## InAlN2 (Pna21)
r²SCAN results
cell volume: 203.5 Å³
number of atoms in the cell: 16

## Pd2AgSn2 (P-3m1)
PBEsol results
unit cell volume (Z = 1): 96.36 Å³
volume per atom: 19.27 Å³

## Rb2LiAlF6 (Fm-3m)
PBE results
unit cell volume (Z = 4): 558.0 Å³

## Ag2AuCu5 (Imma)
r²SCAN results
volume of the unit cell: 440.1 Å³
number of formula units Z: 4